Calculated properties

When tetragonal Na5TbW4O16 (space group I4_1/a) is calculated with r2SCAN+rVV10, the cell volume V (104 atoms) is 1449 Å³.

We ran PET-OMAD-S (machine-learned potential) on Mg5STe4 (space group I-4m2) and found that its cell volume V is 616.1 Å³ and its number of formula units Z is 2.

We ran SevenNet-0+D3(BJ) (machine-learned potential) on monoclinic NbS2Cl2 (space group C2/m) and found that its cell volume V (20 atoms) is 398.7 Å³ and its volume per atom is 19.94 Å³.

When cubic calcium metagermanate perovskite (space group Pm-3m) is calculated with AFQMC, the cell volume V (5 atoms) is 52.02 Å³.

We ran r2SCAN+rVV10 on orthorhombic MoWCo4Ni2 (space group Cmmm) and found that its cell volume V (16 atoms) is 180.6 Å³.

When rhombohedral NaAcTeF2 (space group R-3m) is calculated with DFT-HSE06, the cell volume V (hexagonal axes, Z = 6) is 673.2 Å³.

When trigonal SrZn2As2 (space group P-3m1) is calculated with DFT (LDA), the cell volume V (Z = 1) is 105.0 Å³ and the volume per atom is 21.00 Å³.

We ran PET-MAD-S 1.6 (machine-learned potential) on Al2SbAs (space group P-4m2) and found that its cell volume V is 104.5 Å³ and its number of formula units Z is 1.